Calculated properties

r²SCAN (on a learned potential's structures, which DFT didn't relax again where its forces were small, with any size correction from that potential's own relaxations) predicts that scheelite SrWO₄ in I4₁/a has a copper interstitial migration energy along the most favorable pathway of 0.859 eV.